With PET-OMAD-S (machine-learned potential), we obtain for MgHg2ZnTe4 (P3m1) a unit cell volume of 260.9 Å³ and a number of formula units Z of 1.